compound	space group	method	ε<sub>1</sub> at 633 nm	imaginary permittivity ε″ at 633 nm
Ca<sub>2</sub>Pd<sub>6</sub>P<sub>3</sub>	#189	r2SCAN	-0.28	18
Ta5Ga2Ge	I4/mcm	r2SCAN	6.7	23
α-Zr	P63/mmc	r2SCAN	-4.5	30
CaLa<sub>4</sub>Au<sub>5</sub>	#123	r2SCAN	-7.2	14
strontium diazenide (SrN<sub>2</sub>)	#139	r2SCAN	-8.7	10
Mg<sub>2</sub>ZrIn	#123	r2SCAN	0.93	15
Ti<sub>4</sub>IrIn	#12	r2SCAN	1.0	26
Pd<sub>8</sub>Ag<sub>2</sub>Al	#12	r2SCAN	-9.6	20
Sc<sub>3</sub>HfP<sub>4</sub>	#65	r2SCAN	8.6	9.4
La<sub>2</sub>Au<sub>3</sub>ZnGe<sub>4</sub>	#115	r2SCAN	3.6	23
V<sub>2</sub>AuGa	#129	r2SCAN	15	21
SrMgInAl<sub>2</sub>	#44	r2SCAN	2.0	32
BaNi5P3	Cmcm	r2SCAN	-1.7	19
CaAuSi	#187	r2SCAN	-5.8	8.2
MoCrSi4	C2/m	r2SCAN	23	9.3
LaCu<sub>2</sub>Zn<sub>2</sub>	#139	r2SCAN	-10	9.5
Ca<sub>3</sub>Mg<sub>9</sub>Zn<sub>2</sub>	#71	r2SCAN	-17	10
VMoCoPt	#47	r2SCAN	-1.3	33
Ba3Zr2O6	I4/mmm	r2SCAN	3.5	1.2
covellite CuS	P63/mmc	r2SCAN	4.5	1.5
Mg<sub>3</sub>AuAl<sub>3</sub>Si<sub>2</sub>	#189	r2SCAN	14	41
rock-salt YP	Fm-3m	r2SCAN	7.9	10
Ni3Pd2In8	Cmmm	r2SCAN	-1.7	12
RhPt<sub>2</sub>Ag	#123	r2SCAN	-17	25